Computed values

NbTiAs (Pnma) was studied in r²SCAN, where its net moment equals 0.00 μB/formula unit.

Within r2SCAN+rVV10, SnAg2Se3 (Imm2) is found to have a net magnetic moment of 0.00 μB/formula unit.

Within HSE, Mn2NaSbTe (I4_1md) is found to have a net moment of 0.00 μB per formula unit.

Within r2SCAN+D4, V2Ga2PtTe7 (R3m) is found to have a magnetic moment per formula unit of 0.00 μB.

Within r2SCAN+rVV10, NbSeF2 (P4/mmm) is found to have a magnetic moment per formula unit of 0.00 μB.

Sc2TeO6 (P321) was studied in HSE, where its magnetic moment equals 0.00 μB/formula unit.

Within PBEsol+U, PbMnSb2O8 (Cmmm) (remark: another spin order may be lower) is found to have a net magnetic moment of 3.79 μB/formula unit.

ClO2F (P1) was studied in r2SCAN+rVV10, where its net moment equals 0.00 μB per formula unit.

Within MS1, Al2Co3Mn (P-3m1) (remark: other calculations of this phase find no net moment) is found to have a total spin moment of 4.15 μB/formula unit.

CrNbTe5 (P2_1/m) was studied in HSE (remark: other calculations of this phase find no net moment), where its net magnetic moment equals 2.91 μB/formula unit.

Within OFR2, Mo2VS4 (C2/m) (remark: not the ground state) is found to have a total magnetic moment of 2.60 μB per formula unit.

Co6CuAg (Pmm2) was studied in WC (remark: another spin order may be lower), where its total spin moment equals 10.31 μB/formula unit.

AlNaS2 (P6_3mc) was studied in r2SCAN+rVV10, where its magnetic moment equals 0.00 μB per formula unit.

NiGeWO6 (P-42_1m) was studied in r2SCAN+U (remark: the magnetic order is undecided), where its magnetic moment equals 2.00 μB/formula unit.

Within r2SCAN+rVV10, VBrCl (P3m1) (remark: not the ground state) is found to have a magnetic moment per formula unit of 3.00 μB.

Within HSE, La2Sr2P3H (R-3m) is found to have a magnetic moment per formula unit of 0.00 μB.

Within r²SCAN, AlCoFe14 (Cmmm) is found to have a magnetic moment per formula unit of 38.27 μB.

Sn3Mg4Sr (P4/mmm) was studied in r²SCAN, where its magnetic moment equals 0.00 μB per formula unit.

Within DFT-LDA, NiCoFe2 (Pmmm) is found to have a total magnetic moment of 5.90 μB/formula unit.

SiSeS (P2_1/c) was studied in HSE06+D3, where its total magnetic moment equals 0.00 μB/formula unit.

MgBaLi2N2 (P-4m2) was studied in r²SCAN, where its total magnetic moment equals 0.00 μB per formula unit.

Within r2SCAN+rVV10, Rb2TeSeS (Cm) is found to have a magnetic moment of 0.00 μB/formula unit.

V4CrOs (Cmmm) was studied in r²SCAN, where its total spin moment equals 0.00 μB per formula unit.

FeNi (Cm) was studied in GGA-PBE, where its magnetic moment equals 3.27 μB per formula unit.